Computed values

We ran HSE06 on Fe2CeSiC in Cmcm and found that its theoretical energy band gap is 0.0 eV. We ran HSE06 on Mn2BaCs3F9 in P-3m1 and found that its theoretical energy band gap is 5.5 eV. We ran HSE06 on YIrZn4 in F-43m and found that its theoretical energy band gap is 1.0 eV. When Zn4BeS4Se in R3m is calculated with PBEsol, the theoretical energy band gap is 1.8 eV. When Mn2Cr3N in P4_1 is calculated with r2SCAN, the theoretical energy band gap is 0.0 eV. When Ti2Sr2BaGeO9 in P4/mmm is calculated with HSE06, the theoretical energy band gap is 3.3 eV. When La2Au4Sn3Ge in P-4m2 is calculated with HSE06, the theoretical energy band gap is 0.0 eV. When Hf2AgLaN4 in P-3m1 is calculated with r2SCAN, the theoretical energy band gap is 1.3 eV.